Computed values

- Rh3W (P63/mmc, no. 194): AM05 density of states within about 0.2 eV of the Fermi level 0.731 states/eV per atom
- coccinite (HgI2): r2SCAN+rVV10 mean on site force constant (Hg) 64 N/m, mean on site force constant (I) 58 N/m
- Pm3OSF5 (Pm): r²SCAN hole mass (along b) 1.7 m_e, hole mass (at 10° from c) 8.2 m_e, hole mass (at 10° from the normal to the bc plane) 24 m_e
- MnSr5N5 (C2/m, no. 12): r²SCAN energy above hull 0.0 meV/atom, cohesive energy 4.13 eV/atom, density 4.02 g/cm³
- SnFeMgO4 (Imma, no. 74): r2SCAN+U Neel temperature 18 K, mean field temperature 31 K, Curie Weiss temperature -42 K, magnon bandwidth 4.5 meV, fastest magnon speed 1.8 km/s, slowest magnon speed 0.94 km/s
- Al4Fe3 (C2/m, no. 12): r²SCAN elastic constant (C11) 233 GPa, elastic constant (C12) 85.5 GPa, elastic constant (C13) 87.4 GPa, elastic constant (C22) 227 GPa, elastic constant (C23) 81.9 GPa, elastic constant (C33) 219 GPa
- amorphous ZnSnO3, O vacancy, mean over sites: HSE (remark: this method missed its lab check; a learned potential made the glass; only 2 of 6 sites gave a value) vertical level above valence band (charge -2 to -1) 1.96 eV, vertical level below conduction band (charge -2 to -1) 0.57 eV
- AgCaSb (Pnma, no. 62), Li substituting for Ca: HSE transition level above valence band (0/-1) 0.00 eV, transition level below conduction band (0/-1) 0.42 eV
- In4AgPt2 (R-3m, no. 166), using the Ni2AgIn4 cell parameters: HSE calculated band gap 0.00 eV
- KNa5P2 (Immm): r2SCAN+rVV10 calculated band gap 0.27 eV
- In4Ag2PdBa (R-3m, no. 166): r²SCAN quadrupole coupling size (Pd) 26.7 MHz, highest NQR line (Pd) 8.02 MHz, field gradient Vzz (Ag) 0.96 ×10²¹ V/m², field gradient's asymmetry (Ag) 0.00
- Al2Rh2CoFeHf2 (P-4m2, no. 115): r²SCAN bulk modulus 191 GPa